Computed values

Task: estimate the SevenNet-l3i5 (machine-learned potential) result for Mn₂Ti₇ (space group #12) (biaxial ε_∥ = +0.8%, (001) plane).
Answer: strain energy per atom 0.875 meV/atom and average in-plane normal stress (+ tensile, − compressive) 1.148 GPa

Task: estimate the SevenNet-0 (machine-learned potential) result for CsHI₂ (space group #140) (under uniaxial strain of -0.5% in the [100] direction).
Answer: strain energy per atom 0.067 meV/atom and σ_uniaxial (tensile > 0) -0.090 GPa

Task: estimate the DFT (PBEsol) result for In4Al3Sb7 (space group R3m) (+3% biaxial strain in the (0001) plane).
Answer: strain energy per atom 16.68 meV/atom and average in-plane normal stress (+ tensile, − compressive) 2.640 GPa

Task: estimate the r2SCAN meta-GGA result for Ag2PbO2 (space group C2/c) (-2.4% biaxial strain in the (010) plane).
Answer: strain energy per atom 6.079 meV/atom and average in-plane normal stress (+ tensile, − compressive) -2.318 GPa